| Formula | Symmetry | Theory | Phonon free energy F<sub>ph</sub>(50 K) [meV per atom] | Phonon free energy F<sub>ph</sub>(100 K) [meV per atom] | Phonon free energy F<sub>ph</sub>(200 K) [meV per atom] | Phonon free energy F<sub>ph</sub>(298 K) [meV per atom] | Phonon free energy F<sub>ph</sub>(600 K) [meV per atom] | Phonon free energy F<sub>ph</sub>(1000 K) [meV per atom] |
|---|---|---|---|---|---|---|---|---|
| Sr3P4 | Fdd2 | r2SCAN+rVV10 | 34 | 31 | 13 | -16 | -145 | -375 |
| Y3Zn11 | Immm | r²SCAN | 25 | 20 | -2 | -36 | -184 | -439 |